Calculated properties

r2SCAN+D3(BJ) run on Ti3Te5Se (R3) finished: volume = 26.3 Å³/atom